Simulation summary

Al2 Cl8 Mn1 (C2/c, #15) | r2SCAN+U+rVV10 | hull distance 19 meV/atom | ρ 2.32 g/cm^3
calcium gallate (Pbcm, #57) | r²SCAN | formation energy from the elements -2.4 eV per atom
Ba1 In3 Pt1 (P4/nmm, #129), neutral In self-interstitial, cell size N_atoms = 30 | GGA-PBEsol | density of states within about 0.4 eV of the Fermi energy 0.476 states/eV per atom
Sr2IrPt3Ge4 (P-4m2) | r²SCAN | 5d-projected electron count per Ir site in the occupied bands 8.2 | iridium 5d band centre (filled states only, Fermi level at zero) -3.08 eV | 5d-projected electron count per Pt site in the occupied bands 9.0 | platinum 5d band centre (filled states only, Fermi level at zero) -3.98 eV | 4s-projected electron count per Ge site in the occupied bands 1.5 | germanium 4s band centre (filled states only, Fermi level at zero) -9.14 eV